Calculated properties

At the MACE-MPA-0 (machine-learned potential) level, Fe5Co3Ni2 in C2/m shows a cell volume V of 233.8 Å³ and a number of atoms in the cell of 20.